| formula | symmetry | system | theory | remark | result |
|---|---|---|---|---|---|
| AgAs2La | No. 42 | - | r2SCAN | - | electrons per atom (filled shells, La 5d) 2.1; electrons per atom (filled shells, La 4f) 0.2; band centre from the Fermi level (filled shells, La 4f) -1.49 eV; electrons per atom (filled shells, Ag 4d) 9.8; band centre from the Fermi level (filled shells, Ag 4d) -4.56 eV; electrons per atom (filled shells, As 4s) 1.6 |
| CdCu2S2SnTe2 | No. 42 | at 300 K | r2SCAN+rVV10 | - | frequency below which heat is carried in 100 nm grains (50%) 37 cm-1; frequency below which heat is carried in 100 nm grains (90%) 85 cm-1 |
| β-Ga2O3(001) contacted by RhBi | - | - | r2SCAN with HSE06 band edges | this method failed its lab check | electron barrier 1.53 eV; hole barrier 2.65 eV |
| Na2Fe2Cl7 | P21 | - | r2SCAN+U+rVV10 | - | volume 26.6 Å³/atom |